Calculated properties

r2SCAN+rVV10, averaged at 300 K predicts that Tl$_{2}$SeO$_{3}$ (thallium(I) selenite) [No. 12] has a direction-averaged hole mass of 1.21 mₑ.